Compound, Space group, Functional, Volume of the unit cell (6 atoms) [Å³]
Ge2Si, P-3m1, GFN1-xTB (tight binding), 140.6